DFT results

r²SCAN predicts that calcium tin oxide [Cmcm] has an electronic dielectric constant of 3.92, an ionic permittivity of 8.60, a refractive index n of 1.98, a birefringence of 0.080, a R (below E<sub>g</sub>) of 0.108 and an electronic polarizability volume of 7.17 Å³ per formula unit. r²SCAN gives SrCaF<sub>4</sub> [R-3m] an electronic dielectric constant of 2.18, an ionic permittivity of 5.15, a refractive index n of 1.48, a birefringence of 0.002, a R (below E<sub>g</sub>) of 0.037 and an electronic polarizability volume of 5.97 Å³ per formula unit. HSE06 predicts that ZnAl2Se4 [I-4] has an electronic dielectric constant of 5.50, a refractive index n of 2.35, a birefringence of 0.007, a R (below E<sub>g</sub>) of 0.162 and an electronic polarizability volume of 24.3 Å³ per formula unit. r²SCAN gives BaNb<sub>2</sub>O<sub>4</sub> [Pbcm] an electronic dielectric constant of 8.41, an ionic permittivity of 5.06, a refractive index n of 2.90, a birefringence of 0.906, a R (below E<sub>g</sub>) of 0.237 and an electronic polarizability volume of 17.0 Å³ per formula unit. HSE06 predicts that BaNd<sub>2</sub>PtO<sub>5</sub> [P4/mbm] has an electronic dielectric constant of 4.80, a refractive index n of 2.19, a birefringence of 0.063, a R (below E<sub>g</sub>) of 0.139 and an electronic polarizability volume of 18.2 Å³ per formula unit. r²SCAN and r²SCAN+rVV10 predicts that silicon(IV) selenide [I4/mcm] has an electronic dielectric constant of 4.55, an ionic permittivity of 1.22, a refractive index n of 2.13, a birefringence of 0.486, a R (below E<sub>g</sub>) of 0.131 and an electronic polarizability volume of 11.7 Å³ per formula unit. r²SCAN and r²SCAN+rVV10 gives TlScTe2 [R-3m] an electronic dielectric constant of 11.0, an ionic permittivity of 13.7, a refractive index n of 3.32, a birefringence of 0.113, a R (below E<sub>g</sub>) of 0.289 and an electronic polarizability volume of 22.9 Å³ per formula unit. r²SCAN and r²SCAN+rVV10 predicts that BaSr<sub>2</sub>S<sub>3</sub> [P-3m1] has an electronic dielectric constant of 4.36, an ionic permittivity of 6.68, a refractive index n of 2.09, a birefringence of 0.004, a R (below E<sub>g</sub>) of 0.124 and an electronic polarizability volume of 21.9 Å³ per formula unit. r²SCAN gives Ca4Al6O13 [I-43m] an electronic dielectric constant of 2.60, an ionic permittivity of 3.76, a refractive index n of 1.61, a birefringence of 0.000, a R (below E<sub>g</sub>) of 0.055 and an electronic polarizability volume of 28.2 Å³ per formula unit. HSE06 gives TlBi2Cl7 [P-1] an electronic dielectric constant of 4.12, a refractive index n of 2.03, a birefringence of 0.087, a R (below E<sub>g</sub>) of 0.116 and an electronic polarizability volume of 34.7 Å³ per formula unit. r²SCAN predicts that CdAsP [I2<sub>1</sub>2<sub>1</sub>2<sub>1</sub>] has an electronic dielectric constant of 11.0, an ionic permittivity of 4.57, a refractive index n of 3.32, a birefringence of 0.425, a R (below E<sub>g</sub>) of 0.288 and an electronic polarizability volume of 13.2 Å³ per formula unit. r²SCAN and r²SCAN+rVV10 gives BaAgBiSe<sub>3</sub> [P2<sub>1</sub>/m] an electronic dielectric constant of 8.61, an ionic permittivity of 23.0, a refractive index n of 2.93, a birefringence of 0.447, a R (below E<sub>g</sub>) of 0.242 and an electronic polarizability volume of 29.4 Å³ per formula unit. r²SCAN predicts that Zn4SeS3 [P-43m] has an electronic dielectric constant of 5.66, an ionic permittivity of 3.13, a refractive index n of 2.38, a birefringence of 0.000, a R (below E<sub>g</sub>) of 0.166 and an electronic polarizability volume of 23.6 Å³ per formula unit. r²SCAN and r²SCAN+rVV10 gives Ca<sub>2</sub>MgBi<sub>2</sub> [Cmc2<sub>1</sub>] an electronic dielectric constant of 11.1, an ionic permittivity of 8.17, a refractive index n of 3.33, a birefringence of 0.047, a R (below E<sub>g</sub>) of 0.289 and an electronic polarizability volume of 28.5 Å³ per formula unit. HSE06 gives K<sub>3</sub>La(AsO<sub>4</sub>)<sub>2</sub> [P2<sub>1</sub>] an electronic dielectric constant of 2.78, a refractive index n of 1.67, a birefringence of 0.045, a R (below E<sub>g</sub>) of 0.063 and an electronic polarizability volume of 19.8 Å³ per formula unit. r²SCAN and r²SCAN+rVV10 predicts that PbZrO3 [R-3] has an electronic dielectric constant of 4.84, an ionic permittivity of 13.3, a refractive index n of 2.20, a birefringence of 0.110, a R (below E<sub>g</sub>) of 0.141 and an electronic polarizability volume of 11.0 Å³ per formula unit. Experiment gives PbZrO3 (Pbam) an electronic permittivity of 4.8 and a refractive index of 2.18 (at 589 nm, middle principal value).